First-principles data

Calculations on LiAgCuTaTe4 (P222, #16) with PBEsol (remark: doubtful) yield a hole effective mass m_h* harmonically averaged over directions of 0.457 m_e.